DFT results

r²SCAN+rVV10 and r²SCAN run on orthorhombic AgTlTeO3 in Iba2, no. 45 finished: highest thickness-shear piezoelectric coupling K² = 7.4 %, maximum e_31,f of a clamped film = 0.47 C m⁻², maximum harvesting FOM (e_31,f)²/(ε_0ε_r) = 1.4 GPa